DFT results

We ran optPBE-vdW on CeMn2Si2 (I4/mmm, no. 139) and found that its net moment per formula unit is 3.77 μB.
When layered perovskite dipotassium manganese tetrafluoride is calculated with GGA-PBEsol, the net moment per formula unit is 0.00 μB.
When Sc3ZrTiN5 (I4mm) is calculated with GGA-PBEsol, the net moment per formula unit is 0.00 μB.
When Tb2Ni2Cd (P4/mbm, no. 127) is calculated with r²SCAN (remark: 4f moments left out), the net moment per formula unit is 0.00 μB.
We ran r²SCAN+rVV10 on cadmium monosulfide (P4/nmm, no. 129) and found that its net moment per formula unit is 0.00 μB.
When Hf2Ti2C3 (R-3m, no. 166) is calculated with r²SCAN, the net moment per formula unit is 0.00 μB.
When Rb3NaV2O7 (C2/m) is calculated with r²SCAN, the net moment per formula unit is 0.00 μB.
When HoMoSiB2 (P21/m, no. 11) is calculated with r²SCAN (remark: 4f moments left out), the net moment per formula unit is 0.00 μB.
We ran GGA-PBEsol on TaAlC2 (R-3m) and found that its net moment per formula unit is 0.00 μB.
We ran r²SCAN+rVV10 on Bi2Hf2S7 (P-3m1, no. 164) and found that its net moment per formula unit is 0.00 μB.
When B1 strontium monosulfide is calculated with r²SCAN+rVV10, the net moment per formula unit is 0.00 μB.
We ran r²SCAN+rVV10 on KBaAu4 (P6/mmm, no. 191) and found that its net moment per formula unit is 0.00 μB.
We ran LDA on VPt4Se8Te2 (P3m1, no. 156) (remark: another spin order may be lower) and found that its net moment per formula unit is 1.37 μB.
We ran HSE on Cs2BeO2 (P21/c) and found that its net moment per formula unit is 0.00 μB.
When Co5CuAg6 (Cmmm, no. 65) is calculated with HISS (remark: another spin order may be lower), the net moment per formula unit is 9.84 μB.
When Fe5Al3 (Im-3m, no. 229) is calculated with LDA, the net moment per formula unit is 4.11 μB.